U2BN2 in I4/mmm was studied in r2SCAN, where its net magnetic moment per formula unit equals 0.00 μB.
Within r2SCAN+rVV10, tetragonal NaIn3As2Se2 in P-4m2 is found to have a net magnetic moment of 0.00 μB per formula unit.
Within r2SCAN+rVV10, TiAuP in I4/mmm is found to have a magnetic moment of 0.00 μB/formula unit.
trigonal Ge2VSbTe5 in P3m1 was studied in rev-vdW-DF2 (remark: another spin order may be lower), where its magnetic moment equals 2.05 μB/formula unit.